Simulation summary

Within r2SCAN meta-GGA, K2Na2LiReO6 (C2/m, #12) is found to have a ΔE_hull of 59 meV atom⁻¹, a cohesive energy of 4.39 eV per atom, a mass per unit volume of 4.32 g/cm³ and a formation energy with SOC of -1.879 eV per atom.

Within r2SCAN+rVV10, non-crystalline SiC0.816N0.224 (2.800 g/cc) (remark: a learned potential made the glass; this method failed its lab check; its conductivities tend to be low) is found to have an AF thermal conductivity at 100 K of 0.552 W m⁻¹ K⁻¹, an AF thermal conductivity at 150 K of 0.887 W m⁻¹ K⁻¹, an AF thermal conductivity at 200 K of 1.13 W m⁻¹ K⁻¹, an AF thermal conductivity at 250 K of 1.30 W m⁻¹ K⁻¹, an AF thermal conductivity at 400 K of 1.56 W m⁻¹ K⁻¹ and an AF thermal conductivity at 500 K of 1.65 W m⁻¹ K⁻¹.

LuNiGa (P-6m2, #187) was studied in optB86b-vdW, where its DOS within ~0.2 eV of EF equals 0.707 states/eV per atom and its average band velocity magnitude at EF equals 4.562 10⁵ m/s.

c-In2O3 was studied in r2SCAN meta-GGA, where its average Bader charge of In equals 1.95 e and its average Bader charge of O equals -1.30 e.